DFT results

Crystal & Space group & Case & Method & Thermoelectric power for 10²⁰ electrons/cm³ at room temperature assuming a relaxation time inversely proportional to the density of states [uV/K] & Seebeck coefficient α at room temperature for 10²⁰ cm⁻³ hole doping with relaxation time τ ∝ 1/DOS [uV/K] \\
\hline
AgBiSeTe & #160 & temperature: 300, bands: hse06, doping: 20 & Boltzmann transport with scattering in proportion to the density of states (r²SCAN's bands fitted to HSE06's, with spin-orbit coupling) & -25 & 105 \\